Simulation summary

| Compound | Symmetry | Case | Functional | Remark | Result | experiment |
|---|---|---|---|---|---|---|
| film of Cu2SiS3(010) on K2Se3(100) | - | - | r2SCAN+rVV10 | - | ideal work of separation (W_sep) 0.76 J m-2; shortest interatomic distance across the interface 2.33 Å; interface dipole potential 1.10 eV | - |
| Au3Mo on amorphous HfSiO4 | - | - | r²SCAN | a learned potential made the glass; this method failed a lab check: effective work function on HfO₂ | effective work function (EWF) 4.853 eV | - |
| Li2SnTeO6 | Pnn2 | - | r2SCAN shifted to the HSE06 gap | - | refractive index along the a axis at 589 nm 1.83; refractive index for 589 nm light polarised parallel to the b-axis 1.90; RI at 589 nm (along c) 1.87 | - |
| film of MgWO4(11-1) on TaON(11-1) | - | - | r2SCAN+rVV10 | - | ideal work of separation (W_sep) 1.59 J m-2; shortest interatomic distance across the interface 2.00 Å; interface dipole potential -0.340 eV | - |
| CsKSe3 | #36 | - | DD-RSH-CAM with spin-orbit coupling | - | calculated band gap E_g 2.41 eV | - |
| Ca2Pt4CuSn3 | #115 | - | r²SCAN | - | ε′(633 nm) -8.5; imaginary permittivity ε″ at 633 nm 13 | - |
| PaU4O10 | #87 | - | r2SCAN+U | - | electron occupation of the 6d subshell per protactinium atom 1.5; mean energy of the filled protactinium 6d states measured from the Fermi level -6.65 eV; electron occupation of the 5f subshell per protactinium atom 1.5; mean energy of the filled protactinium 5f states measured from the Fermi level -4.73 eV; electron occupation of the 6d subshell per uranium atom 1.3; mean energy of the filled uranium 6d states measured from the Fermi level -6.31 eV | - |
| BaSr2F7 | #12 | - | r²SCAN | - | C46 2.8 GPa | - |
| SnHfSi2O8 | #10 | on the lattice of SnGeSi2O8 | r²SCAN | - | ⟨d_NN⟩ 1.788 Å; mean distance between the hafnium site and the 6 closest atoms 2.006 Å | - |
| NaNi(SO4)F·2H2O | #11 | - | r2SCAN+U | - | density-of-states mass of conduction electrons 21 m₀; effective conduction band density of states (300 K) 2.3e+21 cm⁻³; energy offset of the next same-spin conduction band 0.14 eV; valence-band hole effective mass 6.8 m₀; hole density-of-states effective mass 6.6 m₀; effective density of states in the valence band at room temperature 4.2e+20 cm⁻³ | - |
| MgGa3 | #139 | - | r²SCAN | - | interband ε_2 averaged over 800–2500 nm 74 | - |
| ZrCo2B2 (112) | #139 | no spin | r²SCAN | - | surface energy 2.82 J m-2 | - |
| magnesium orthosilicate | #164 | +0.5% biaxial strain in the (0001) plane | evGW0@r2SCAN | - | calculated band gap E_g 8.03 eV | unstrained Mg2SiO4 (forsterite, Pnma): band gap 8.8 eV |
| SrGdCrO4 | I4mm | - | r2SCAN+U | - | largest sphere-integrated spin magnetic moment 6.85 μ_B | - |
| BaAg2SnTe4 | #23 | 119Sn Mössbauer resonance | r2SCAN+rVV10 | - | Sn IS vs. CaSnO3 or SnO2 1.88 mm/s; tin quadrupole splitting Δ -0.12 mm/s; main component V_zz of the EFG tensor at Sn 1.35 ×10²¹ V/m² | - |
| CaLaCo2 | #38 | - | r²SCAN | - | average net Bader charge per Ca atom 1.27 e; average net Bader charge per La atom 1.12 e; average net Bader charge per Co atom -1.19 e | - |
| CsLiPtF6 | P312 | - | GGA-PBEsol | - | lowest q = 0 optical phonon frequency ν_opt (minus sign if imaginary) 45.84 cm⁻¹; mean clamped-ion dielectric constant 2.271; orientationally averaged refractive index in the long-wavelength limit 1.507; birefringence Δn (n_e − n_o) -0.014 | - |
| SnH3Br | Cmc21 | - | GLLB-SC | - | directional harmonic mean hole mass ⟨1/m_h*⟩⁻¹ 1.529 m₀ | - |
| ordered inverse spinel manganese orthotitanate | - | - | HSE | - | high-frequency dielectric constant 4.57; refractive index (RI) 2.14; double refraction 0.007; sub-bandgap reflectance 0.132; electronic contribution to the polarizability 10.6 Å³ per formula unit | - |
| Na2Y2UTe6 | #12 | - | r2SCAN+rVV10 shifted to the HSE06 gap | - | long-wavelength limit of the optical refractive index n_∞ 2.59; high-frequency dielectric constant 6.71; optical constant n at 589 nm 2.93; Δn (long-wavelength limit) 0.252; birefringence at 589 nm 0.482; energy at which direct absorption first reaches 1 per micrometre 1.79 eV | - |
| TbBi2O4Br | #123 | - | r²SCAN | - | mean Bader basin volume V_Bader of Tb 13.4 Å³; mean Bader basin volume V_Bader of Bi 20.2 Å³; mean Bader basin volume V_Bader of O 13.3 Å³; mean Bader basin volume V_Bader of Br 32.9 Å³ | - |
| Mg3Hf4Co4Cu3Sb7 (02-21) | #146 | no spin | r²SCAN | may be polar | surface energy 1.46 J m-2 | - |
| calcite CaCO3 | R-3c | +2.25% biaxial strain in the (10-10) plane, other dimensions held | GW (G₀W₀@HSE06) | - | calculated smallest direct gap 8.770 eV | - |
| Sc4RhZn3 | #47 | - | r²SCAN | metallic, and in good metals electrons carry most of the heat | B/G 1.99; longitudinal sound velocity 5.32 km s⁻¹; shear sound velocity 2.92 km s⁻¹; Debye velocity 3.25 km s⁻¹; Debye temperature 370 K; minimum lattice thermal conductivity 0.90 W/m-K | - |